r2SCAN run on Cu2Se2SnTe2Zn (P1, triclinic) finished: unit-cell volume (8 atoms) = 206.2 Å³, volume per atom = 25.77 Å³
PBE+U run on MnNbO4 (I4_1md, tetragonal) finished: unit cell volume (24 atoms) = 279.4 Å³
r2SCAN run on triiron boride (Pnma, orthorhombic) (remark: doubtful) finished: volume of the conventional unit cell = 159.1 Å³, number of atoms in the cell = 16, volume per atom = 9.944 Å³
vdW-DF2 run on GeS3Se3Zr2 (P3m1, trigonal) finished: unit cell volume (Z = 1) = 233.4 Å³
HSE06 run on SnTe3Zr (Fddd, orthorhombic) finished: cell volume (Z = 16) = 2733 Å³
HSE06 run on Al3As2B3N4 (P3m1, trigonal) finished: unit cell volume = 130.4 Å³, number of atoms in the cell = 12, volume per atom = 10.87 Å³
optB86b-vdW run on Br6Cu2Sn (R-3, rhombohedral) finished: unit cell volume (hexagonal axes, Z = 3) = 734.9 Å³
PBEsol run on SSiY2 (R-3m, rhombohedral) finished: unit cell volume (hexagonal axes) = 267.3 Å³, number of atoms in the cell = 12
r2SCAN run on Fr2H4Mg (I4/mmm, tetragonal) finished: cell volume (Z = 2) = 288.0 Å³
PET-MAD-S 1.6+D3(BJ) (machine-learned potential) run on zinc-blende aluminum nitride finished: volume of the unit cell = 82.63 Å³, number of formula units Z = 4
PBEsol run on In3BSb4 (Amm2) finished: unit cell volume = 479.7 Å³, number of atoms in the cell = 16, volume per atom = 29.98 Å³
MACE-MPA-0 (machine-learned potential) run on Ba3CaO8Rh2 (P-3m1, trigonal) finished: unit cell volume = 243.2 Å³, number of formula units Z = 1, volume per atom = 17.37 Å³
r2SCAN run on Ba2Zn4GaAl3 (P-4m2) finished: unit cell volume (10 atoms) = 224.3 Å³
PBEsol run on cubic CaRuO3 (Pm-3m) finished: cell volume = 57.81 Å³, number of formula units Z = 1, volume per atom = 11.56 Å³
PBE+D3(BJ) run on Hf4SSe7 (Cm, monoclinic) finished: unit cell volume = 573.1 Å³, number of atoms in the cell = 24
r2SCAN+U run on Sr2CoF6 (P21/c) finished: volume of the unit cell = 264.8 Å³, number of atoms in the cell = 18
r2SCAN run on In4La5Mg4 (I4/m, tetragonal) finished: conventional cell volume (Z = 2) = 776.4 Å³, volume per atom = 29.86 Å³
r2SCAN+rVV10 run on C12H24Br2N6S3Zn (R3) finished: unit-cell volume (hexagonal axes, Z = 3) = 1548 Å³
PBE run on B2CoPt (I-4m2, tetragonal) finished: conventional cell volume = 150.4 Å³, number of formula units Z = 4
r2SCAN+rVV10 run on CoGaTaS5 (P-3m1) finished: cell volume (16 atoms) = 293.8 Å³
PET-MAD-S 1.6+D3(BJ) (machine-learned potential) run on TeO3 (P6322) finished: unit cell volume = 87.82 Å³, number of formula units Z = 2
PBE run on Pt2P (I4/mmm) finished: unit cell volume = 96.36 Å³, number of atoms in the cell = 6, volume per atom = 16.06 Å³
r2SCAN run on zinc molybdate (P3_121, trigonal) finished: unit cell volume = 317.9 Å³, number of formula units Z = 3
PBE run on rock-salt zinc telluride (Fm-3m, cubic) finished: unit cell volume = 192.2 Å³, number of formula units Z = 4